First-principles data

rhombohedral LaAlO3(01-12) on a cubic SrTiO3(100) substrate, lattice match 3; r2SCAN+rVV10; minimum distance across the interface d_min 1.77 Å